Simulation summary

formula & space group & functional & result \\
\hline
CoSn2Si2 & C2/m & r2SCAN & volume of the conventional unit cell 2320 Å³; number of formula units Z 24; volume per atom 19.33 Å³ \\
orthorhombic Ba₃Br₅Cl & Amm2 & r2SCAN & unit cell volume 606.1 Å³; number of atoms in the cell 18 \\